Simulation summary

According to r²SCAN + SOC, MnY6As2 in No. 189 has an anisotropy constant K of -0.17 MJ/m³, a magnetic anisotropy energy (MAE) of -0.24 meV per magnetic atom and a net spin magnetization of 0.07 T.

At the r²SCAN+rVV10 level, C15H21NO3 in P21 shows a Bader partial charge averaged over C sites of 0.26 e, a Bader partial charge averaged over H sites of 0.03 e, a Bader partial charge averaged over O sites of -1.15 e and a Bader partial charge averaged over N sites of -1.07 e.

At the DFT-r2SCAN level, Zn3Cu2Hf in No. 191 shows a ρλ along the worst axis of 17.9 ×10⁻¹⁶ Ω m².

At the PET-MAD-S 1.6 (machine-learned potential) level, NaIrSe2 in R3m (remark: without LO-TO splitting) shows a highest optical phonon frequency at Γ of 212 cm^-1.